First-principles data

antimonselite (antimony triselenide), geometry: r2SCAN-rVV10 by r2SCAN+rVV10 with independent particles and HSE06's gap (remark: at long wavelengths) -> refractive index n 3.89, double refraction 0.682 [experimental value: refractive index = 4.939 (at 800 nm, crystalline state, ellipsometry)]
BeAs2 (#15), substitutional Li impurity at the Be site (site 1 of 2), 4.17% Li doping by HSE06 -> calculated widest gap in the density of states around EF 0.867 eV, calculated occupied-unoccupied gap 0.000 eV
Mg2BaSb2 (#139), at T = 600 K by r2SCAN+rVV10 -> 3rd-order/2nd-order force ratio in percent for thermal displacements with classical statistics 29, percentage contribution of four-phonon processes to the scattering of heat-carrying phonons 26, coherences' conductivity κC as a percentage of total lattice thermal conductivity 9
Ru11Co5 (#123) by r2SCAN -> theoretical density 10.85 g/cc, energy above the convex hull of competing phases 344 meV per atom, cohesive energy 5.46 eV atom⁻¹, DOS at the Fermi level 0.92 per eV per atom
Rb2Cu(H2P2O7)2·2H2O (#2) by r2SCAN -> √⟨u_a²⟩ of H at 298 K 0.191 Å, b-axis RMS displacement of H at 298 K 0.191 Å, rms vibrational amplitude of hydrogen in the c direction at 298 K 0.183 Å, √⟨u_a²⟩ of P at 298 K 0.110 Å, b-axis RMS displacement of P at 298 K 0.125 Å, rms vibrational amplitude of phosphorus in the c direction at 298 K 0.120 Å
a-As13Sb10Te53Se24 by r2SCAN+rVV10 (remark: a learned potential made the glass) -> mass per unit volume 5.41 g/cc
C3H8NNaO6S (P21/c) by r2SCAN+rVV10 -> convex hull distance ΔE_hull 89 meV per atom, cohesive energy 4.32 eV atom⁻¹, theoretical density 1.93 g/cc
ErFe4Al8 (I4/mmm) by r2SCAN -> B0 121 GPa
GaZnPS (#160), holes in the valence band by HSE06 with spin–orbit coupling -> highest power factor normalised by the relaxation time at 300 K 9.3 ×10¹⁰ W/(m K² s), highest power factor normalised by the relaxation time at 600 K 28 ×10¹⁰ W/(m K² s), highest power factor normalised by the relaxation time at 900 K 54 ×10¹⁰ W/(m K² s)
CrSn4 (Im-3m), on the lattice of CrAl4 by HSE06 (remark: without LO-TO splitting) -> top zone-centre optical mode 448 1/cm
Ni6MgSi6 (#191) by r2SCAN -> volume-normalised absorption cross-section of a small spherical particle in water over 400–700 nm 15 μm²/μm³, volume-normalised absorption cross-section of a small spherical particle in water over 700–1350 nm 5.1 μm²/μm³
SnBi2CaO8 (#65), at T = 600 K by r2SCAN -> heat-carrier mean free path (median) 23 nm, κ-weighted median phonon speed 3.0 km/s, median heat-carrier lifetime 7.7 ps